First-principles data

Crystal  Method  Remark  Electron barrier [eV]  Hole barrier [eV]
Ru2Si in contact with Si(100), with interfacial Ti  r2SCAN with HSE06 band edges  this method failed its lab check  0.72  0.40